First-principles data

Q: What does DFT (r2SCAN) give for YBiRu2O7 (Imma)?
A: The magnitude of m_s(Ru) with SOC is 1.07 Bohr magnetons.

Task: estimate the DFT (r2SCAN) result for Ba4MnPu3O12 (Fmm2).
Answer: magnitude of m_s(Mn) with SOC 3.33 Bohr magnetons